Computed values

r2SCAN+rVV10 with HSE06 band edges gives V$_{S}$ in Mg$_3$Se$_2$S (Cc, monoclinic) an emission width at 300 K (hole capture at charge 0) of 0.57 eV.
r2SCAN with HSE06 band edges gives O$_{i}$ in indium gallium zinc oxide (R3m, rhombohedral) an emission width at 300 K (electron capture at charge +1) of 0.67 eV.
r2SCAN+rVV10 with HSE06 band edges predicts that Pb on Bi's site in SrBi2O4 (C2/m) (site 4i at 0.42 0 0.73) has an emission width at 300 K (electron capture at charge 0) of 0.50 eV.
r2SCAN with HSE06 band edges predicts that Cl$_{O}$ in titanium dioxide(B) (C2/m, monoclinic) (site 4i at 0.13 0 0.5) (remark: further charges may be stable) has an emission width at 300 K (hole capture at charge 0) of 0.54 eV.
r2SCAN+rVV10 with HSE06 band edges predicts that O$_{Cl}$ in actinium chloride (P6$_3$/m, hexagonal) has an emission width at 300 K (electron capture at charge 0) of 0.72 eV.
r2SCAN+rVV10 with HSE06 band edges predicts that Sn$_{i}$ in 1T-tin diselenide (P-3m1, trigonal) (remark: further charges may be stable) has an emission width at 300 K (electron capture at charge +4) of 0.16 eV.
r2SCAN with HSE06 band edges predicts that Co$_{Sn}$ in α-PbO2-type tin dioxide (Pbcn, orthorhombic) (remark: further charges may be stable) has an emission width at 300 K (electron capture at charge +1) of 0.48 eV.
r2SCAN with HSE06 band edges gives interstitial Sc in YSc3O6 (Ia-3) (remark: further charges may be stable) an emission width at 300 K (hole capture at charge +2) of 0.57 eV.
r2SCAN with HSE06 band edges gives Ga vacancy in NdGa3(BO3)4 (R32) an emission width at 300 K (electron capture at charge -2) of 0.90 eV.
r2SCAN with HSE06 band edges gives Zn$_{i}$ in Ruddlesden-Popper K$_3$Zn$_2$F$_7$ (remark: further charges may be stable) an emission width at 300 K (hole capture at charge 0) of 0.79 eV.
r2SCAN with HSE06 band edges gives C on N's site in Ba5Si2N6 (P212121) (site 4a at 0.06 0.82 0.39) an emission width at 300 K (hole capture at charge -1) of 0.40 eV.
r2SCAN+rVV10 with HSE06 band edges gives interstitial H in Ba(AsF6)2 (P1) an emission width at 300 K (hole capture at charge -1) of 0.82 eV.